| Crystal | Space group | Case | Theory | Formation energy [eV/atom] | lab value |
|---|---|---|---|---|---|
| SnGaCa | P6_3/mmc, #194 | - | r²SCAN | -0.60 | - |
| AlCuSc3 | Cmcm, #63 | - | r²SCAN | -0.26 | - |
| forsterite (Mg2SiO4) | Pnma | - | HSEsol | -3.02 | formation enthalpy -512.6 kcal/mol (298 K) |
| Mo2ZrN4 | Pbcm, #57 | - | r²SCAN | -1.13 | - |
| Rh2La3Ge3 | Cmcm, #63 | - | r²SCAN | -0.93 | - |
| NiCeB4 | I4/mmm, #139 | - | GGA-PBEsol | -0.60 | - |
| BaLaTaO5 | P-1 | - | r²SCAN | -3.42 | - |
| MgZr2Rh3 | P4/mmm | - | r²SCAN | -0.81 | - |
| C22H22N4NiO4 | P-1, #2 | - | r2SCAN+rVV10 | -0.15 | - |
| C18H10Br2O2S2 | P21/c | - | r2SCAN+D3(BJ) | -0.13 | - |
| InAlPt | P4/nmm, #129 | 1 + 1 superlattice | SevenNet-l3i5 (machine-learned potential) | -0.72 | - |
| Ag2HgSiS2Se2 | Fmm2 | - | SevenNet-0+D3(BJ) (machine-learned potential) | -0.30 | - |
| Mo5GdO8 | P2_1/c, #14 | - | r2SCAN+U | -1.99 | - |
| CuNi4Se8 | F-43m | - | r²SCAN | -0.32 | - |
| BaAuSn | P-6m2 | - | LDA | -0.73 | - |
| TiGe2C3 | P6_3mc, #186 | - | GGA-PBEsol | 0.26 | - |